Compound; Space group; System; Theory; Result
Li2CaTa2O7; I4/mmm; -; r2SCAN; "electron effective mass for density of states calculations 1.2 m_0; conduction band effective density of states Nc at 300 K 3.3e+19 cm^-3; gap to the next-higher conduction band 0.12 eV; mh* 2.9 m_0; valence-band density-of-states effective mass 4.3 m_0; valence-band effective DOS at 300 K 2.2e+20 cm^-3"
LaP6N12H4; Aem2; -; r2SCAN; magnetic moment on the lanthanum atom 0.22 μB
MgNiAs (magnesium nickel arsenide); P4/nmm, #129; -; r2SCAN; resistivity–mean free path product along the worst axis 17.3 ×10⁻¹⁶ Ω m²
Rb2UO4; I4/mmm; (100) surface, 10.8 Å film; optB86b-vdW; E_vac − E_CBM 2.54 eV